{"compound": "C₄H₄BrN₂NaO₃", "space_group": "C2/c, #15", "system": "Cl-on-O substitution (Cl_O), site 8f at 0.15 0.36 0.86, in equilibrium with the phases into which the crystal would decompose", "method": "r2SCAN+rVV10 with HSE06 band edges", "midgap formation energy [eV]": 2.58}
{"compound": "NaCl-type strontium oxide", "system": "Li interstitial defect (Liᵢ), in the growth that favours it most", "method": "r2SCAN with HSE06 band edges", "midgap formation energy [eV]": 0.34}